Calculated properties

wurtzite ZnSe, -4.5% isotropic strain within the (10-10) plane by PBEsol => energy relative to the unstrained cell 34.66 meV/atom, mean in-plane stress, positive in tension -5.467 GPa